Calculated properties

With r2SCAN+rVV10, we obtain for intermetallic Ba2Pt (R-3m, No. 166) an avg. Bader charge (Ba) of 0.88 e and an avg. Bader charge (Pt) of -1.75 e.
With r2SCAN+rVV10, we obtain for Na3InCl6 (sodium indium chloride) (P-31c, No. 163) a magnitude of the Cl quadrupole coupling constant of 20.4 MHz and a max. NQR freq. (Cl) of 10.3 MHz.
With vdW-DF2, we obtain for SnHgSe2 (tin mercury selenide) (P6_3mc, No. 186) (remark: without LO-TO splitting) a highest phonon wavenumber at q = 0 (without LO–TO splitting) of 158 1/cm.
Calculations on Sn2HfGeN4 (Cm, No. 8) with r2SCAN-L yield a volume of 15.5 Å^3/atom.
Calculations on LaAgAsF (P4/nmm, No. 129) with PET-MAD-S 1.6 (machine-learned potential) yield a bulk modulus B_0 of 81 GPa.
Calculations on the (112) surface of Ir3PtP2 (iridium platinum phosphide) (I4_1md, No. 109) with r2SCAN yield a surface energy σ of 1.83 J m-2.
With r2SCAN+U, we obtain for BeCo2O4 (beryllium cobalt oxide) (Fd-3m, No. 227) a crystal density of 5.60 g/cm3.
With r2SCAN+rVV10, we obtain for RbAgReBr6 (P-31c) a magnitude of the Br quadrupole coupling constant of 238 MHz and a max. NQR freq. (Br) of 121 MHz.
Calculations on SrIn2P2 (strontium indium phosphide) (R-3m, No. 166) with r2SCAN+rVV10 yield a formation energy relative to the convex hull of 0.0 meV/atom, an atomization energy per atom of 3.64 eV/atom and a crystal density of 4.83 g/cm3.
With HSE06, we obtain for CaGaTaO5 (calcium gallium tantalum oxide) (C2/c, No. 15) a static dielectric constant ε_0 of 28.1.
With r2SCAN, we obtain for Ca2CuAu3Sn4 (P-4m2) a tin 5p occupation number per atom of 3.2 and an E_F-referenced center of mass of the occupied Sn 5p partial DOS of -3.08 eV.
With r2SCAN+rVV10, we obtain for AgSnBr3 (silver tin bromide) (P2_1/m, No. 11) a formation energy relative to the convex hull of 20 meV/atom, an atomization energy per atom of 2.87 eV/atom, a crystal density of 5.35 g/cm3 and a ΔE_f with SOC of -0.644 eV/atom.
With r2SCAN, we obtain for EuAg2Si2 (europium silver silicide) (I4/mmm, No. 139) an ε_2 at 0.5 eV excluding the intraband (Drude) term of 103, an ε_2 at 0.75 eV excluding the intraband (Drude) term of 38, an ε_2 at 1 eV excluding the intraband (Drude) term of 17, an ε_2 at 1.25 eV excluding the intraband (Drude) term of 14, an ε_2 at 1.5 eV excluding the intraband (Drude) term of 11 and an ε_2 at 2 eV excluding the intraband (Drude) term of 13.
With r2SCAN+rVV10, we obtain for UI3Cl (C2/m, No. 12) a chlorine electric field gradient (V_zz) of 2.63 ×10²¹ V/m², a quadrupole asymmetry parameter for chlorine of 0.08, a magnitude of the Cl quadrupole coupling constant of 5.19 MHz and a max. NQR freq. (Cl) of 2.60 MHz.
With r2SCAN+rVV10 with HSE06 band edges, we obtain for As incorporated on the Se sublattice (As_{Se}) in delta-GaSe (Wyckoff 2b, x = 1/3, y = 2/3, z = 0.61, at the chemical potential limit most favourable to the defect) a charge-state 0 formation energy (E_F at the VB maximum) of 1.32 eV and a charge-state -1 formation energy (E_F at the VB maximum) of 1.40 eV.
With r2SCAN, we obtain for Ca3Ni4Zn2 (C2/m) a mean Ca Bader volume of 14.7 Å^3, a mean Ni Bader volume of 20.2 Å^3 and a mean Zn Bader volume of 19.7 Å^3.
With r2SCANh, we obtain for ScSiSe3 (R-3, No. 148) (under biaxial strain of +3% in the (0001) plane) a computed min. direct gap of 2.240 eV.
With r2SCAN+rVV10, we obtain for K2Np2PuSe6 (potassium neptunium plutonium selenide) (C2/m, No. 12) a charge-current spin polarization P_j of 100 %.
With r2SCAN+rVV10, we obtain for Rb4YAc3S8 (rubidium yttrium actinium sulfide) (R-3m, No. 166) a closest Y–S contact distance of 2.83 angstrom, a closest Ac–S contact distance of 2.98 angstrom and a closest Rb–S contact distance of 3.34 angstrom.
With PBEsol, we obtain for InRuNi2C (indium ruthenium nickel carbide) (P4/mmm, No. 123) an E_form of -0.06 eV/atom.
Calculations on monoclinic HfO2 (P2_1/c, No. 14) with rev-vdW-DF2 yield a computed max. energy gap near E_F of 4.009 eV and a computed HOMO-LUMO gap of 4.009 eV. When it is measured, the band gap is 5.7 eV (monoclinic).
Calculations on Na3LiCuTeO6 (C2, No. 5) with r2SCAN+U yield a lithium electric field gradient (V_zz) of 0.166 ×10²¹ V/m², a quadrupole asymmetry parameter for lithium of 0.13, a magnitude of the Li quadrupole coupling constant of 0.160 MHz, a max. NQR freq. (Li) of 0.080 MHz, a copper electric field gradient (V_zz) of -19.7 ×10²¹ V/m² and a quadrupole asymmetry parameter for copper of 0.12.
With r2SCAN, we obtain for intermetallic Ca3PtCu3 (C2/m, No. 12) a Ca 3d projected DOS at the Fermi level (states/eV per Ca atom) of 0.28, a Pt 5d projected DOS at the Fermi level (states/eV per Pt atom) of 0.16 and a Cu 3d projected DOS at the Fermi level (states/eV per Cu atom) of 0.058.
Calculations on Ca4Ta2O9 (calcium tantalum oxide) (P-3c1, No. 165) with r2SCAN shifted to the HSE06 gap yield a zero-frequency electronic refractive index of 1.89, an ε_∞ of 3.58, a real part of the complex refractive index at 589 nm of 1.92, a long-wavelength birefringence of 0.053, a Δn(589 nm) of 0.057 and an Abbe's number of 44.